Calculations on LiCr3O8 (C2/m) with r2SCAN+U yield a ΘCW of 6.4 K. With r²SCAN, we obtain for Y3FeGa3Ge2 (P-62m) a ΘCW of -1160 K. With r2SCAN+U, we obtain for Ra3Mn2O8 (R-3m) a ΘCW of -9.9 K. Calculations on Li4SnVO6 (C2) with r2SCAN+U yield a ΘCW of 11 K.